When Pt8Sr2Ge (space group No. 38) is calculated with r2SCAN meta-GGA, the ⟨q_Bader⟩(Sr) is 1.46 e, the ⟨q_Bader⟩(Pt) is -0.44 e and the ⟨q_Bader⟩(Ge) is 0.59 e. We ran r2SCAN meta-GGA on SnScBa (space group No. 129) and found that its Néel transition temperature is 338 K, its magnon bandwidth W is 579 meV and its largest spin-wave velocity is 20 km s⁻¹. When Ta2ZrHfGe2 (space group No. 107) (-1% uniaxial strain parallel to [110]) is calculated with GGA-PBEsol, the lowest ω_opt(Γ) (< 0 if imaginary) is 99.66 cm-1. We ran rev-vdW-DF2 on 1T-stannic sulfide (shear strain of +3% between the [11-20] and [1-100] directions) and found that its strain energy per atom is 2.880 meV/atom and its τ_shear is 1.331 GPa.